We ran DFT (r2SCAN) on BaAuAl2Ge in #107 and found that its volume is 22.5 Å³ per atom.
We ran r2SCAN+rVV10 on In8Bi3 in #12 and found that its shear modulus is 6.0 GPa, its Young's modulus is 17.3 GPa, its Poisson ratio is 0.43, its density is 8.38 g/cm³, its hydrostatic bulk modulus is 41.8 GPa and its universal anisotropy index is 2.9.
When LaGaTe2 in #166 is calculated with HSEsol, the calculated band gap is 0.57 eV.
When LiZn(CO3)(OH) in #31 is calculated with DFT (r2SCAN), the electron Frohlich coupling is 2.93, the electron polaron binding is 167 meV, the electron polaron mass is 1.0 m_e and the mean longitudinal polar phonon is 55 meV.
We ran DFT (r2SCAN) on a Cu4Ge(121) slab in #87 (outermost layer Cu4Ge, subsurface Cu4Ge) and found that its work function is 4.85 eV.
When a neutral indium antisite on the arsenic site (site 1 of 5) in In2Ga5P2As5 in #8 (42-atom simulation cell, with respect to the elemental phases) is calculated with PBEsol+D3 (remark: doubtful: it includes the strain energy of another functional's geometry), the defect formation energy is 2.51 eV.
When VNiZn in #59 is calculated with DFT (r2SCAN), the quadrupole coupling size (Zn) is 1.70 MHz and the highest NQR line (Zn) is 0.483 MHz.
We ran DFT-PBEsol on CaTiPb2O6 in #99 and found that its volume is 14.0 Å³ per atom.
We ran DFT (r2SCAN) on the Ba3Al–amorphous SiO2 interface (remark: a learned potential made the glass) and found that its effective work function is 2.79 eV and its work function of the parted electrode is 2.33 eV.
We ran r2SCAN+rVV10 on amorphous As31Ge22Te47 (remark: a learned potential made the glass) and found that its harmonic heat capacity (100 K) is 0.189 J/(g K), its harmonic heat capacity (150 K) is 0.218 J/(g K), its harmonic heat capacity (200 K) is 0.231 J/(g K), its harmonic heat capacity (250 K) is 0.238 J/(g K), its harmonic heat capacity (300 K) is 0.242 J/(g K) and its harmonic heat capacity (400 K) is 0.246 J/(g K).
When Li2ZnSiTe4 in #121 is calculated with phonons at Γ and the response to a field (r2SCAN), the static permittivity, as AMSET was given it is 8.8 and the polar phonon's effective energy is 29 meV.
When ZnIn2CrF6 in I4/mmm is calculated with r2SCAN+U shifted to the HSE06 gap, the refractive index at 589 nm (across c) is 1.95 and the refractive index at 589 nm (along c) is 1.94.
We ran r2SCAN+rVV10 on Li3PoO3(OH) in #11 and found that its hole density of states mass is 3.0 m_e, its effective density of valence states at 300 K is 1.3e+20 per cm³ and its distance to the next valence band is 0.54 eV.
When CaLaGaO4 in #62 is calculated with DFT (r2SCAN), the gap slope with pressure is 31.9 meV/GPa, the calculated gap slope with log volume is -3.65 eV, the calculated least direct gap slope with log volume is -2.54 eV and the hydrostatic bulk modulus is 114 GPa.
We ran DFT (r2SCAN) on a statistically disordered mixed crystal of SrSb1.5Bi0.5O6 in #162 and found that its mean nearest neighbour distances (Bi–O) is 2.10 Å and its mean nearest neighbour distances (Sb–O) is 2.00 Å.
We ran DFT (r2SCAN) on BaIrGa2 in #194 and found that its energy of formation is -0.60 eV per atom.